Formula  Symmetry  Method  Computed onset–gap separation (E<sub>onset</sub> − E<sub>gap</sub>) [eV]  Absorption threshold for vertical transitions at α = 10 μm⁻¹ [eV]  Absorption coefficient at 589 nm from direct transitions [per μm]  η<sub>max</sub> of an ideal 0.5 μm thick solar cell (direct transitions only) [%]
BaTl<sub>2</sub>Te<sub>2</sub>  R-3m  r²SCAN shifted to the HSE06 gap + spin-orbit coupling  0.14  2.22  7.2  27.1
LiNaPo  Pnma  r²SCAN shifted to the HSE06 gap + spin-orbit coupling  0.15  2.84  4.1  29.2